First-principles data

When tetragonal Zr2FePt9 (P4/mmm, no. 123) is calculated with DFT-r2SCAN, the Zr 4d orbital occupancy per atom is 2.9, the barycentre of the filled part of the Zr 4d band referenced to the Fermi energy is -3.87 eV, the Fe 3d orbital occupancy per atom is 6.3, the barycentre of the filled part of the Fe 3d band referenced to the Fermi energy is -4.44 eV, the Pt 5d orbital occupancy per atom is 9.0 and the barycentre of the filled part of the Pt 5d band referenced to the Fermi energy is -3.66 eV. We ran DFT-r2SCAN on orthorhombic CaCu2P4 (Fddd, no. 70) and found that its Cu 3d orbital occupancy per atom is 9.7, its barycentre of the filled part of the Cu 3d band referenced to the Fermi energy is -3.74 eV, its P 3p orbital occupancy per atom is 3.9 and its barycentre of the filled part of the P 3p band referenced to the Fermi energy is -4.68 eV. When tetragonal Nb2OsB2 (P4/mnc, no. 128) is calculated with DFT-r2SCAN, the Nb 4d orbital occupancy per atom is 4.1, the barycentre of the filled part of the Nb 4d band referenced to the Fermi energy is -3.67 eV, the Os 5d orbital occupancy per atom is 6.8, the barycentre of the filled part of the Os 5d band referenced to the Fermi energy is -3.69 eV, the B 2p orbital occupancy per atom is 2.5 and the barycentre of the filled part of the B 2p band referenced to the Fermi energy is -4.31 eV. We ran DFT-r2SCAN on monoclinic Mg3HfZr2N6 (C2/m, no. 12) and found that its Hf 5d orbital occupancy per atom is 2.0, its centroid of the occupied Hf 5d PDOS (E_VBM = 0) is -3.20 eV, its Zr 4d orbital occupancy per atom is 2.1, its centroid of the occupied Zr 4d PDOS (E_VBM = 0) is -3.16 eV, its N 2p orbital occupancy per atom is 4.5 and its centroid of the occupied N 2p PDOS (E_VBM = 0) is -2.39 eV. When orthorhombic ordered LaSe0.2S0.8 (Immm, no. 71) is calculated with r2SCAN+rVV10, the La 5d orbital occupancy per atom is 2.1, the La 4f orbital occupancy per atom is 0.2, the barycentre of the filled part of the La 4f band referenced to the Fermi energy is -2.40 eV, the Se 4p orbital occupancy per atom is 4.4, the barycentre of the filled part of the Se 4p band referenced to the Fermi energy is -4.45 eV and the S 3p orbital occupancy per atom is 4.5. When triclinic RbHSeO4 (P1, no. 1) is calculated with DFT-r2SCAN, the O 2p orbital occupancy per atom is 4.9 and the centroid of the occupied O 2p PDOS (E_VBM = 0) is -1.94 eV. We ran DFT-r2SCAN on hexagonal ZrNiP (P63/mmc, no. 194) and found that its Zr 4d orbital occupancy per atom is 3.2, its barycentre of the filled part of the Zr 4d band referenced to the Fermi energy is -2.79 eV, its Ni 3d orbital occupancy per atom is 8.8, its barycentre of the filled part of the Ni 3d band referenced to the Fermi energy is -2.64 eV, its P 3p orbital occupancy per atom is 3.9 and its barycentre of the filled part of the P 3p band referenced to the Fermi energy is -4.75 eV. When monoclinic BaAgAl (P21/c, no. 14) is calculated with DFT-r2SCAN, the Ba 5p orbital occupancy per atom is 6.0, the barycentre of the filled part of the Ba 5p band referenced to the Fermi energy is -14.04 eV, the Ag 4d orbital occupancy per atom is 9.8, the barycentre of the filled part of the Ag 4d band referenced to the Fermi energy is -5.28 eV, the Al 3p orbital occupancy per atom is 2.8 and the barycentre of the filled part of the Al 3p band referenced to the Fermi energy is -1.60 eV. We ran r2SCAN+rVV10 on orthorhombic ordered Ge0.5Si0.5F3 (Fmmm, no. 69) and found that its Ge 4s orbital occupancy per atom is 1.9, its centroid of the occupied Ge 4s PDOS (E_VBM = 0) is -3.74 eV, its Ge 4p orbital occupancy per atom is 0.7, its centroid of the occupied Ge 4p PDOS (E_VBM = 0) is -4.64 eV, its Si 3p orbital occupancy per atom is 0.6 and its centroid of the occupied Si 3p PDOS (E_VBM = 0) is -5.62 eV. When monoclinic Y2TiRh2 (C2/c, no. 15) is calculated with DFT-r2SCAN, the Y 4d orbital occupancy per atom is 1.9, the barycentre of the filled part of the Y 4d band referenced to the Fermi energy is -2.13 eV, the Ti 3d orbital occupancy per atom is 2.8, the barycentre of the filled part of the Ti 3d band referenced to the Fermi energy is -2.07 eV, the Rh 4d orbital occupancy per atom is 8.4 and the barycentre of the filled part of the Rh 4d band referenced to the Fermi energy is -2.96 eV. When triclinic C14H18BrNO3S (P-1, no. 2) is calculated with r2SCAN+rVV10, the N 2p orbital occupancy per atom is 3.3, the centroid of the occupied N 2p PDOS (E_VBM = 0) is -4.36 eV, the S 3p orbital occupancy per atom is 1.6, the centroid of the occupied S 3p PDOS (E_VBM = 0) is -7.00 eV, the Br 4p orbital occupancy per atom is 5.1 and the centroid of the occupied Br 4p PDOS (E_VBM = 0) is -1.74 eV. When cubic ScRu3C (Pm-3m, no. 221) is calculated with DFT-r2SCAN, the Sc 3d orbital occupancy per atom is 1.7, the barycentre of the filled part of the Sc 3d band referenced to the Fermi energy is -1.97 eV, the Ru 4d orbital occupancy per atom is 7.1, the barycentre of the filled part of the Ru 4d band referenced to the Fermi energy is -2.33 eV, the C 2p orbital occupancy per atom is 3.2 and the barycentre of the filled part of the C 2p band referenced to the Fermi energy is -5.42 eV. We ran DFT-r2SCAN on monoclinic Mo2Ni8Pd (C2/m, no. 12) and found that its Mo 4d orbital occupancy per atom is 5.4, its barycentre of the filled part of the Mo 4d band referenced to the Fermi energy is -3.19 eV, its Ni 3d orbital occupancy per atom is 8.8, its barycentre of the filled part of the Ni 3d band referenced to the Fermi energy is -2.09 eV, its Pd 4d orbital occupancy per atom is 9.3 and its barycentre of the filled part of the Pd 4d band referenced to the Fermi energy is -3.51 eV. We ran DFT-r2SCAN on tetragonal La2Ni3RuSb4 (P-4m2, no. 115) and found that its Ru 4d orbital occupancy per atom is 7.6, its barycentre of the filled part of the Ru 4d band referenced to the Fermi energy is -2.10 eV, its Sb 5s orbital occupancy per atom is 1.5, its barycentre of the filled part of the Sb 5s band referenced to the Fermi energy is -10.07 eV, its Sb 5p orbital occupancy per atom is 3.5 and its barycentre of the filled part of the Sb 5p band referenced to the Fermi energy is -3.81 eV. When orthorhombic Ti6Fe5Ge (Immm, no. 71) is calculated with DFT-r2SCAN, the Ti 3d orbital occupancy per atom is 2.9, the barycentre of the filled part of the Ti 3d band referenced to the Fermi energy is -1.94 eV, the Fe 3d orbital occupancy per atom is 6.9, the barycentre of the filled part of the Fe 3d band referenced to the Fermi energy is -2.06 eV, the Ge 4s orbital occupancy per atom is 1.4 and the barycentre of the filled part of the Ge 4s band referenced to the Fermi energy is -9.46 eV. When Cu5Zn7 (C2/m) is calculated with DFT-r2SCAN, the Cu 3d orbital occupancy per atom is 9.8, the barycentre of the filled part of the Cu 3d band referenced to the Fermi energy is -3.32 eV, the Zn 3d orbital occupancy per atom is 10 and the barycentre of the filled part of the Zn 3d band referenced to the Fermi energy is -7.89 eV. When xenotime-type LuPO4 is calculated with DFT-r2SCAN, the Lu 5d orbital occupancy per atom is 1.2, the centroid of the occupied Lu 5d PDOS (E_VBM = 0) is -3.49 eV, the Lu 4f orbital occupancy per atom is 14, the centroid of the occupied Lu 4f PDOS (E_VBM = 0) is -1.52 eV, the P 3p orbital occupancy per atom is 1.0 and the centroid of the occupied P 3p PDOS (E_VBM = 0) is -5.15 eV. When hexagonal CaPd2Al3 (P6/mmm, no. 191) is calculated with DFT-r2SCAN, the Pd 4d orbital occupancy per atom is 9.4, the barycentre of the filled part of the Pd 4d band referenced to the Fermi energy is -3.65 eV, the Al 3p orbital occupancy per atom is 2.4 and the barycentre of the filled part of the Al 3p band referenced to the Fermi energy is -3.18 eV. When tetragonal TaMoPt2 (P4/mmm, no. 123) is calculated with DFT-r2SCAN, the Ta 5d orbital occupancy per atom is 3.9, the barycentre of the filled part of the Ta 5d band referenced to the Fermi energy is -3.18 eV, the Mo 4d orbital occupancy per atom is 5.3, the barycentre of the filled part of the Mo 4d band referenced to the Fermi energy is -2.68 eV, the Pt 5d orbital occupancy per atom is 8.8 and the barycentre of the filled part of the Pt 5d band referenced to the Fermi energy is -4.48 eV. When MnCu6Au2 (C2/m) is calculated with DFT-r2SCAN, the Mn 3d orbital occupancy per atom is 5.5, the barycentre of the filled part of the Mn 3d band referenced to the Fermi energy is -3.37 eV, the Cu 3d orbital occupancy per atom is 9.8, the barycentre of the filled part of the Cu 3d band referenced to the Fermi energy is -2.86 eV, the Au 5d orbital occupancy per atom is 9.7 and the barycentre of the filled part of the Au 5d band referenced to the Fermi energy is -5.28 eV. We ran DFT-r2SCAN on orthorhombic Ag2BiO3 (Pnna, no. 52) and found that its Ag 4d orbital occupancy per atom is 9.8, its barycentre of the filled part of the Ag 4d band referenced to the Fermi energy is -3.19 eV, its Bi 6s orbital occupancy per atom is 1.5, its barycentre of the filled part of the Bi 6s band referenced to the Fermi energy is -9.24 eV, its Bi 6p orbital occupancy per atom is 1.2 and its barycentre of the filled part of the Bi 6p band referenced to the Fermi energy is -5.11 eV. When Zn2(O2)F4 (Cm) is calculated with r2SCAN+rVV10, the Zn 3d orbital occupancy per atom is 10, the centroid of the occupied Zn 3d PDOS (E_VBM = 0) is -4.59 eV, the O 2p orbital occupancy per atom is 3.7, the centroid of the occupied O 2p PDOS (E_VBM = 0) is -4.68 eV, the F 2p orbital occupancy per atom is 5.8 and the centroid of the occupied F 2p PDOS (E_VBM = 0) is -4.32 eV. When LiEu2Al(CN2)4 (C2/c) is calculated with DFT-r2SCAN, the Eu 5d orbital occupancy per atom is 0.9, the centroid of the occupied Eu 5d PDOS (E_VBM = 0) is -6.57 eV, the Eu 4f orbital occupancy per atom is 6.9, the centroid of the occupied Eu 4f PDOS (E_VBM = 0) is -0.13 eV, the Al 3p orbital occupancy per atom is 0.9 and the centroid of the occupied Al 3p PDOS (E_VBM = 0) is -8.72 eV. When tetragonal Eu2ZnSi2O7 (P-421m, no. 113) is calculated with DFT-r2SCAN, the Eu 5d orbital occupancy per atom is 0.7, the barycentre of the filled part of the Eu 5d band referenced to the Fermi energy is -6.97 eV, the Eu 4f orbital occupancy per atom is 7.0, the Zn 3d orbital occupancy per atom is 9.9 and the barycentre of the filled part of the Zn 3d band referenced to the Fermi energy is -8.20 eV.